DFT results

At the r²SCAN+U level, magnesium manganese tantalum oxide (Mg₂Mn₂Ta₂O₉) [P-3c1, no. 165] shows a cell volume V (Z = 2) of 338.7 Å³.

According to r²SCAN+rVV10, NaHgInCl6 [P-31c] has a unit-cell volume (18 atoms) of 456.8 Å³ and a volume per atom of 25.38 Å³.

At the r²SCAN+rVV10 level, ruthenium osmium sulfide (RuOsS₄) [P2₁/c, no. 14] shows a unit cell volume (12 atoms) of 177.8 Å³.

At the MACE-MPA-0+D3(BJ) (machine-learned potential) level, yttrium niobium oxide (Y₃NbO₇) [Cmmm, no. 65] shows a unit cell volume of 300.5 Å³, a number of formula units Z of 2 and a volume per atom of 13.66 Å³.

At the r²SCAN+U+rVV10 level, manganese tin chloride (MnSnCl₄) [Pmn2₁, no. 31] shows a unit cell volume of 314.8 Å³, a number of formula units Z of 2 and a volume per atom of 26.23 Å³.

At the r2SCAN level, titanium rhodium nickel boride (Ti₂Rh₄Ni₂B) [I4/mmm, no. 139] shows a cell volume V of 226.9 Å³, a number of formula units Z of 2 and a volume per atom of 12.61 Å³.

At the MACE-MPA-0 (machine-learned potential) level, intermetallic Ta₂Ru₂IrCo₃ [C2/m, no. 12] shows a volume of the conventional unit cell of 219.5 Å³, a number of atoms in the cell of 16 and a volume per atom of 13.72 Å³.

At the PBEsol level, calcium zinc oxide (CaZn₅O₆) [R3, no. 146] shows a volume of the conventional unit cell (hexagonal axes) of 451.2 Å³ and a number of formula units Z of 3.